{"compound": "Na3AlF6 (sodium aluminum hexafluoride)", "space_group": "P2_1/c", "method": "HSEsol", "unit-cell volume (Z = 2) [Å³]": 229.2}
{"compound": "TiPtPb", "space_group": "F-43m", "method": "PET-OMat-S+D3(BJ) (machine-learned potential)", "conventional cell volume [Å³]": 245.7, "number of formula units Z": 4, "volume per atom [Å³]": 20.48}
{"compound": "ZrTaN", "space_group": "P4/nmm", "method": "r2SCAN meta-GGA", "volume of the conventional unit cell [Å³]": 86.76, "number of formula units Z": 2}
{"compound": "CoNi", "space_group": "Pm-3m", "method": "PET-OMat-S (machine-learned potential)", "unit-cell volume [Å³]": 21.89, "number of atoms in the cell": 2}
{"compound": "Ba3Pd2PtMn3Ga3", "space_group": "Cm", "method": "r2SCAN meta-GGA", "cell volume V [Å³]": 598.6, "number of formula units Z": 2, "volume per atom [Å³]": 24.94}
{"compound": "NiUSe3", "space_group": "Pnma", "method": "r2SCAN meta-GGA", "cell volume [Å³]": 427.4, "number of formula units Z": 4}
{"compound": "chalcopyrite silver gallium ditelluride", "method": "DFT (PBEsol)", "unit cell volume [Å³]": 489.7, "number of formula units Z": 4}
{"compound": "Ag3BiSe4", "space_group": "I-42m", "method": "r²SCAN+SOC", "unit cell volume [Å³]": 453.2, "number of formula units Z": 2}
{"compound": "Rh2Th2O7", "space_group": "Fd-3m", "method": "HSE06 hybrid DFT", "unit cell volume (88 atoms) [Å³]": 1126}
{"compound": "AgNiIn3", "space_group": "P3m1", "method": "PET-OMat-S (machine-learned potential)", "cell volume [Å³]": 103.1, "number of atoms in the cell": 5}
{"compound": "CaGa2Te4", "space_group": "Cccm", "method": "r²SCAN+rVV10", "unit cell volume (Z = 4) [Å³]": 870.5, "volume per atom [Å³]": 31.09}
{"compound": "ZnCN2", "space_group": "I-42d", "method": "optB86b-vdW", "conventional cell volume [Å³]": 420.3, "number of formula units Z": 8}
{"compound": "CaO2 (calcium dioxide)", "space_group": "Immm", "method": "MS2", "unit-cell volume [Å³]": 76.94, "number of formula units Z": 2}
{"compound": "LiScRhSb", "space_group": "F-43m", "method": "HISS", "volume of the unit cell (Z = 4) [Å³]": 258.1}
{"compound": "Cs2Li2HfTe4", "space_group": "C222", "method": "r²SCAN+rVV10", "cell volume (Z = 2) [Å³]": 667.1, "volume per atom [Å³]": 37.06}
{"compound": "Sr3Ge2O7", "space_group": "I4/mmm", "method": "r2SCAN meta-GGA", "volume of the conventional unit cell [Å³]": 292.9, "number of formula units Z": 2, "volume per atom [Å³]": 12.21}
{"compound": "Au3Cu2", "space_group": "C2/m", "method": "r2SCAN meta-GGA", "cell volume V [Å³]": 152.5, "number of atoms in the cell": 10}
{"compound": "BaWF5", "space_group": "C2/c", "method": "r²SCAN+U", "cell volume [Å³]": 551.9, "number of atoms in the cell": 28, "volume per atom [Å³]": 19.71}
{"compound": "NaPuVBr6", "space_group": "P-31c", "method": "r²SCAN+U", "volume of the conventional unit cell [Å³]": 564.3, "number of formula units Z": 2}
{"compound": "Ca3PbH2", "space_group": "Cmcm", "method": "r2SCAN meta-GGA", "unit cell volume (Z = 4) [Å³]": 534.2}
{"compound": "Sc4Bi2SbAs", "space_group": "P2/m", "method": "r²SCAN+rVV10", "unit cell volume (8 atoms) [Å³]": 197.3}
{"compound": "SmAg3Te3", "space_group": "R-3", "method": "r²SCAN+rVV10", "unit cell volume (hexagonal axes, Z = 6) [Å³]": 1154}
{"compound": "Y2ZrN3", "space_group": "I4/mmm", "method": "r2SCAN meta-GGA", "unit cell volume [Å³]": 163.8, "number of formula units Z": 2}
{"compound": "Cu2Sn2As3Sb", "space_group": "C2", "method": "PET-OMat-S (machine-learned potential)", "cell volume (16 atoms) [Å³]": 414.8}